TaSr2N3 (C2/c, no. 15), Sm replacing Sr (SmSr), Wyckoff position 8f (0.23, 0.12, 0.42), at the chemical potential limit most favorable to the defect by r2SCAN with HSE06 band edges => ΔEf(q = +1) with the Fermi energy at the VBM -2.09 eV
In2Au3AgY2 (P-4m2, no. 115) by DFT-r2SCAN => volume per atom 21 A^3/atom
GdNbRu2 (Fm-3m) by DFT-r2SCAN => crystallographic density Dx 10.70 g/cc, decomposition energy (negative if stable) 98 meV per atom, atomisation energy per atom 5.98 eV atom⁻¹, electronic density of states at the Fermi level N(EF) 0.22 per eV per atom
Ag2InBSe4 (I-4), Se vacancy, in the growth that favours it most by r2SCAN with HSE06 band edges (remark: further charges may be stable) => energy of defect formation with the Fermi level at the gap centre 1.59 eV
Fe6O7F5 (Pm, no. 6) by r2SCAN+U => calculated dE_g^dir/d ln V 1.49 eV, relative change in magnetic moment per unit volumetric strain, (dM/M)/(dV/V) 0.15, bulk modulus 125 GPa
Ag2B2SeS3 (C2, no. 5), p-type carriers by HSE06 + SOC => Seebeck coefficient (1e+18 cm⁻³ doping, 600 K) 674 uV/K, Seebeck coefficient (1e+19 cm⁻³ doping, 600 K) 478 uV/K, Seebeck coefficient (1e+20 cm⁻³ doping, 600 K) 296 uV/K, Seebeck coefficient (1e+21 cm⁻³ doping, 600 K) 155 uV/K
AlZn3Ni2La2 (Cm, no. 8) by DFT-r2SCAN => interband ε2 averaged over 800–2500 nm 36
YSc3Cu4 (P4/mmm), Hf substituting for Sc (site 1 of 3), 1 in 12 by DFT-HSE06 => D(E) averaged from about 0.4 eV below to about 0.4 eV above EF 0.562 states/eV per atom
AlGa2LaSb4 (C2/m, no. 12) by vdW-DF-C09 => ΔHf -0.2 eV atom⁻¹
PuNi3-type Co3Gd by DFT-r2SCAN => resistivity × MFP, worst axis 24.6 ×10⁻¹⁶ Ω m², degree of transport spin polarisation -51 %
MgCu2SiS4 (I-42m, no. 121), at T = 300 K by DFT-r2SCAN => a-axis lattice thermal conductivity 6.4 W m⁻¹ K⁻¹, b-axis lattice thermal conductivity 6.4 W m⁻¹ K⁻¹, lattice thermal conductivity κl in the c direction 4.8 W m⁻¹ K⁻¹
Y5As2O10Cl (C2/m, no. 12) by DFT-r2SCAN => volume per atom 14 A^3/atom
Au2Eu (Imma, no. 74) by r2SCAN+U => mean-field ordering temperature 31 K, Curie-Weiss temperature θCW 31 K, magnon bandwidth 4.7 meV
VPtSe3Te (Pm) by HSE06+D3(BJ) => D(E) averaged from about 0.2 eV below to about 0.2 eV above EF 0.055 states/eV per atom, electron spin polarization in an energy window around EF 20.95 %, largest local spin magnetic moment μ_spin 1.366 μ_B
Mn3OF8 (Cc, no. 9) by r2SCAN+U => VB effective density of states at 300 K 2.4e+20 cm⁻³, spacing between the uppermost valence band and the next one of like spin 0.01 eV, energy offset to the valence-band maximum of the other spin channel 1.03 eV
Nb3B2 (310) (P4/mbm, no. 127) by DFT-r2SCAN => vacuum work function 4.1 eV; vs experiment: Nb3B2 (P4/mbm): work function 3.3 eV (thermionic emission)
AuAgBa4 (P4/mmm, no. 123) by DFT-r2SCAN => ε′(633 nm) -4.0, imaginary dielectric function ε2(633 nm) 4.0
MnVSb (P4/nmm, no. 129) by r2SCAN+rVV10 => crystallographic density Dx 7.22 g/cc, decomposition energy (negative if stable) 76 meV per atom, atomisation energy per atom 3.91 eV atom⁻¹, electronic density of states at the Fermi level N(EF) 0.68 per eV per atom
BaCuSe2O6 (Pmn2_1, no. 31) by r2SCAN+U => electric field gradient Vzz at Ba 5.04 ×10²¹ V/m², electric field gradient asymmetry η at the barium nucleus 0.78, magnitude of the Ba quadrupole coupling constant 28.8 MHz, highest Ba NQR frequency 15.8 MHz, electric field gradient Vzz at Cu -16.3 ×10²¹ V/m², electric field gradient asymmetry η at the copper nucleus 0.02
Mn2ZrYC2 (P-4m2, no. 115) by r2SCAN+rVV10 => magnetic moment per atom 0.0 μB per atom
UYNaS4 (Imma, no. 74) by r2SCAN+rVV10 => ΔHf -1.9 eV atom⁻¹
ferroelectric KDP (monobasic potassium phosphate) by DFT-r2SCAN => position of the strongest Raman peak 2460 cm^-1, percent area of the most intense Raman band 25, Raman scattering efficiency S of the strongest mode 46 ×10⁻⁹ per cm per sr, total Raman scattering efficiency 180 ×10⁻⁹ per cm per sr, average ion-clamped dielectric constant 2.24; vs experiment: KH2PO4 (I-42d): electronic permittivity 2.28 (single crystal, at 500 nm, in the basal plane, square of index near 500 nm, not long-wavelength limit)
Ga16Ni7Hf6 (Fm-3m, no. 225) by DFT-r2SCAN => ΔHf -0.5 eV atom⁻¹
Ga3Ni12Nb (P4/mmm, no. 123) by DFT-r2SCAN => magnetic moment per atom 0.1 μB per atom